Calculated properties

When the Sr-Ni-Al compound SrNi2Al9 (P6/mmm) is calculated with DFT (r2SCAN), the average interband ε2 from 800 to 2500 nm is 30.8, the mean absorption cross section per unit volume of a small sphere in water at wavelengths from 700 to 1350 nm is 3.8 μm² per μm³ and the mean absorption cross section per unit volume of a small sphere in water at wavelengths from 400 to 700 nm is 9.4 μm² per μm³. When zirconium sulfide (Zr3S) (P42/n) is calculated with DFT (r2SCAN), the average interband ε2 from 800 to 2500 nm is 49.5, the mean absorption cross section per unit volume of a small sphere in water at wavelengths from 700 to 1350 nm is 4.2 μm² per μm³ and the mean absorption cross section per unit volume of a small sphere in water at wavelengths from 400 to 700 nm is 13.6 μm² per μm³.